## MgZn3S3Se [Amm2]
GGA-PBEsol results
V/N: 20.8 Å^3/atom

## Sb₂S₃ [P2₁/m]
r²SCAN+rVV10 results
remark: has imaginary modes
frequency of the most unstable phonon mode: -101 1/cm
highest lattice vibrational frequency: 342 1/cm
maximum ω_LO(Γ): 341 1/cm

## hexagonal La(OH)₃ [P6₃/m]
r2SCAN meta-GGA results
energy above the convex hull: 0.0 meV per atom
cohesive energy E_c: 4.87 eV per atom
crystallographic density D_x: 4.42 g/cc
measured: density = 4.45 g/cm³ (hexagonal)

## HgZn3Te4 [Pmn21]
r²SCAN+rVV10 and r²SCAN results
second-order elastic constant C11: 79.5 GPa
second-order elastic constant C12: 38.6 GPa
second-order elastic constant C13: 28.7 GPa
second-order elastic constant C22: 79.5 GPa
second-order elastic constant C23: 28.7 GPa
second-order elastic constant C33: 97.7 GPa

## ThCdNAs [R3̄m], -1.5% [112̄0] uniaxial strain
HSE06 hybrid DFT results
remark: without LO-TO splitting
top zone-centre optical mode: 547 1/cm

## Ag₃SbS₄ [Pmn2₁]
HSE06 + SOC results
intrinsic Seebeck coefficient along the a axis at 900 K: -421 uV/K
undoped thermopower at 900 K with ∇T along b: -555 uV/K
intrinsic c-axis thermopower at 900 K: -507 uV/K

## Zr₄AuC₂Sb [P6̄m2]
r2SCAN meta-GGA results
antimony electric field gradient (V_zz): -27.4 ×10²¹ V/m²
EFG asymmetry (Sb): 0.00
unsigned quadrupole coupling constant (QCC) of Sb: 359 MHz
frequency of the uppermost Sb NQR line: 108 MHz

## cubic SiP₂
RPBE results
formation energy from the elements: -0.08 eV per atom

## PdGa₇ [Fm3̄m]
HSE06 hybrid DFT results
V/N: 16.9 Å^3/atom

## Zr₅Ru₃ [P4/mmm], cell parameters taken from Ti₅Ru₃
MACE-MPA-0 (machine-learned potential) results
lowest Γ-point phonon frequency excluding acoustic modes (imaginary reported as negative): 74.62 1/cm

## LiHgPb2 [P4mm]
r2SCAN meta-GGA results
crystallographic density D_x: 10.41 g/cc
decomposition energy ΔE_d (compound minus competing phases): 28 meV per atom
cohesive energy E_c: 2.08 eV per atom
DOS(E_F): 0.39 per eV per atom

## hexagonal NiSb(101̄0)/cubic AlP(100)
r²SCAN+rVV10 results
shortest distance across the interface: 2.20 Å
dipole-induced potential shift at the interface: -0.782 eV